Crystal; Space group; Theory; Volume of the conventional unit cell (hexagonal axes) [Å³]; Number of atoms in the cell
Na2InYI6; #146; DFT (PBEsol); 1192; 30